MACE-MPA-0 (machine-learned potential) run on Ge2ZrSnO6 (#123) finished: unit cell volume (10 atoms) = 137.9 Å³, volume per atom = 13.79 Å³
r2SCAN run on RuCoCe2 (#59) finished: unit cell volume (Z = 2) = 167.4 Å³